2H-WS2 in P63/mmc, N on S's site next to a vacancy of W by DFT-HSE06 (remark: shallow levels aren't counted) => highest thermodynamically stable charge state 0 e
monoclinic HfO$_2$ in P2$_1$/c, #14, barium substituting for hafnium paired with titanium substituting for hafnium by DFT-HSE06 (remark: the host may rearrange around Ba_Hf–Ti_Hf(0); shallow levels aren't counted) => highest thermodynamically stable charge state 0 e